We ran optB88-vdW on spessartine garnet Al2Mn3Si3O12 and found that its incompressibility is 166 GPa. Experiment gives it a bulk modulus of 171.8 GPa (spessartine, isothermal, powder XRD compression). We ran r2SCAN on Al4Cu3Co (#123) and found that its incompressibility is 147 GPa. We ran r2SCAN on Zr6GaTe (I4/mmm) and found that its incompressibility is 104 GPa. When Sr2ZrO2S2 (I4/mmm) is calculated with LDA, the incompressibility is 98 GPa. When Zn4Te3Se (Cm) is calculated with HSE06, the incompressibility is 32 GPa. We ran r2SCAN on ScAgSrSe3 (#12) and found that its incompressibility is 58 GPa. We ran PBEsol on SnNi10Si (#12) and found that its incompressibility is 216 GPa. When Sn3TeSe3 (#11) is calculated with r2SCAN+rVV10, the incompressibility is 32 GPa. We ran r2SCAN on Cu4PdLa2Ge3 (#115) and found that its incompressibility is 106 GPa. When Ti6BSe2 (#189) is calculated with r2SCAN, the incompressibility is 152 GPa. When TeO2 (P-3m1) is calculated with r2SCAN, the incompressibility is 39 GPa. Experiment gives TeO2 (tetragonal, P41212) a bulk modulus of 43.73 GPa (298 K, adiabatic, Hill average from single-crystal constants, ultrasonic pulse). We ran r2SCAN+rVV10 on C16H20Cu2MgN2O22 (P-1) and found that its incompressibility is 27 GPa.